DFT results

Cs2AgYCl6 (Fm-3m); HSE06+BSE; binding energy E_bind of the lowest momentum-direct exciton 1.950 eV; E_opt (first bright exciton) 4.622 eV; 589 nm refractive index with excitonic contributions included 1.842
C10H12O8 (P-1), at 2 GPa; HSE06+BSE; binding energy E_bind of the lowest momentum-direct exciton 2.365 eV; E_opt (first bright exciton) 3.090 eV
Na2TiO3 (C2/c); HSE06+BSE; binding energy E_bind of the lowest momentum-direct exciton 2.082 eV; E_opt (first bright exciton) 3.595 eV; 589 nm refractive index with excitonic contributions included 1.876
wurtzite BeO (P6_3mc), uniaxial strain ∥ [11-20]: +1%; HSE06+BSE; binding energy E_bind of the lowest momentum-direct exciton 0.657 eV; E_opt (first bright exciton) 8.780 eV; 589 nm refractive index with excitonic contributions included 1.793; vs experimental value: unstrained BeO (bromellite (wurtzite type), P63mc): refractive index = 1.719 (at 589 nm); unstrained BeO (wurtzite, P63mc): exciton binding energy = 175 meV
Li2ClBr (P-4m2); HSE06+BSE; binding energy E_bind of the lowest momentum-direct exciton 0.841 eV; E_opt (first bright exciton) 5.475 eV; 589 nm refractive index with excitonic contributions included 1.819
KLi2F3 (Immm), +1.6% (010) biaxial strain; G0W0+BSE; binding energy E_bind of the lowest momentum-direct exciton 1.759 eV; E_opt (first bright exciton) 9.963 eV; 589 nm refractive index with excitonic contributions included 1.409
KInC2O6 (R-3); HSE06+BSE; binding energy E_bind of the lowest momentum-direct exciton 1.955 eV; E_opt (first bright exciton) 5.157 eV; 589 nm refractive index with excitonic contributions included 1.746
Li3TaTe4 (P-43m); HSE06+BSE; binding energy E_bind of the lowest momentum-direct exciton 1.115 eV; E_opt (first bright exciton) 2.000 eV
SrHOCl (C2/m); HSE06+BSE; binding energy E_bind of the lowest momentum-direct exciton 0.899 eV; E_opt (first bright exciton) 5.501 eV; 589 nm refractive index with excitonic contributions included 1.760